| formula | symmetry | functional | result |
|---|---|---|---|
| Al3Ba2Si | P-6m2 | AM05 | unit cell volume 172.0 Å³; number of atoms in the cell 6 |
| AgCoCu6 | P2/m | DFT-PBEsol | cell volume V 95.48 Å³; number of atoms in the cell 8 |
| MgZnZr2Bi2 | Imma | optPBE-vdW | volume of the conventional unit cell 583.1 Å³; number of formula units Z 4; volume per atom 24.30 Å³ |
| CCaO3 | P21/m | DFT-r2SCAN | unit-cell volume (10 atoms) 116.0 Å³ |
| Au6CrIn | P4/mmm | DFT-r2SCAN | cell volume V (8 atoms) 142.2 Å³ |
| As2S11Se3 | P-1 | PET-OMat-S+D3(BJ) (machine-learned potential) | cell volume 717.6 Å³; number of formula units Z 2 |
| Sm | R-3m | MACE-MPA-0 (machine-learned potential) | volume of the unit cell (hexagonal axes, 9 atoms) 304.9 Å³ |
| HfLaO6Sb | P312 | SevenNet-0 (machine-learned potential) | unit cell volume (Z = 1) 131.9 Å³; volume per atom 14.65 Å³ |